{"formula": "Lu₂WO₆", "sg": "#13", "xc": "HSE06 hybrid DFT", "cell volume V (Z = 4) [Å³]": 431.3, "volume per atom [Å³]": 11.98}
{"formula": "ordered Ba₀.₅Ca₀.₅TiO₃", "sg": "#38", "xc": "r2SCAN meta-GGA", "cell volume V [Å³]": 245.0, "number of atoms in the cell": 20}
{"formula": "Ta₃VS₁₀", "sg": "#6", "xc": "PET-MAD-S 1.6 (machine-learned potential)", "remark": "doubtful: it relaxed to a cell whose proportions differ from the given one's by over 8%", "cell volume V (14 atoms) [Å³]": 395.4}
{"formula": "Co₃Ni₄Pt", "sg": "#123", "xc": "r2SCAN meta-GGA", "cell volume V [Å³]": 90.88, "number of atoms in the cell": 8}
{"formula": "CsAsSTe", "sg": "#160", "xc": "GAM", "cell volume V (hexagonal axes) [Å³]": 398.3, "number of atoms in the cell": 12}
{"formula": "Zr₂Cr₄Si₃C₃", "sg": "#15", "xc": "r2SCAN meta-GGA", "cell volume V [Å³]": 570.7, "number of formula units Z": 4}
{"formula": "PtPdNi₂", "sg": "#119", "xc": "DFT (PBEsol)", "cell volume V (Z = 2) [Å³]": 101.9}
{"formula": "MnSi₂", "sg": "#181", "xc": "optPBE-vdW", "cell volume V (Z = 3) [Å³]": 107.6, "volume per atom [Å³]": 11.96}
{"formula": "BaMg₄O₅", "sg": "#12", "xc": "r2SCAN meta-GGA", "cell volume V [Å³]": 245.0, "number of formula units Z": 2}
{"formula": "KPdSn", "sg": "#12", "xc": "r2SCAN meta-GGA", "cell volume V [Å³]": 355.7, "number of atoms in the cell": 12}
{"formula": "PCl₃", "sg": "#62", "xc": "r2SCAN+D4", "cell volume V [Å³]": 452.2, "number of atoms in the cell": 16}
{"formula": "InGa₅As₂N₈", "sg": "#111", "xc": "DFT (PBEsol)", "cell volume V [Å³]": 204.8, "number of formula units Z": 1}